| compound | symmetry | theory | result |
|---|---|---|---|
| RbAg₂HfF₈ | C2/m | r2SCAN | dNN(Hf–F) 2.00 Å; dNN(Ag–F) 2.13 Å; dNN(Rb–F) 2.72 Å |
| TiNi₁₂Sn₃ | P4/mmm | r2SCAN | minimum Ni–Ni interatomic distance 2.51 Å; dNN(Ti–Ni) 2.51 Å; dNN(Ni–Sn) 2.59 Å |
| Ru-1212 (Ru-1212) | P4/mmm | r2SCAN | dNN(Ru–O) 1.92 Å; dNN(Cu–O) 1.93 Å; dNN(Gd–O) 2.43 Å; dNN(Sr–O) 2.74 Å |
| Y₂ScTe₃ | Immm | r2SCAN+rVV10 | dNN(Sc–Te) 2.94 Å; dNN(Y–Te) 3.03 Å |
| C₉H₆N₃O₇Tb | P1̄ | r2SCAN+rVV10 | dNN(O–H) 0.98 Å; dNN(N–H) 1.03 Å; dNN(C–H) 1.08 Å; dNN(C–O) 1.25 Å; dNN(C–N) 1.31 Å; minimum C–C interatomic distance 1.38 Å |
| Hf₂ZrPt | P4/mmm | r2SCAN | dNN(Hf–Pt) 2.86 Å; dNN(Hf–Zr) 3.11 Å |
| HfTi₂PdN | P4/mmm | r2SCAN | dNN(Ti–N) 2.05 Å; dNN(Hf–N) 2.18 Å; dNN(Hf–Pd) 2.90 Å |
| ordered MgI₁.₅Cl₀.₅ | C2/m | r2SCAN+rVV10 | dNN(Mg–Cl) 2.52 Å; dNN(Mg–I) 2.85 Å |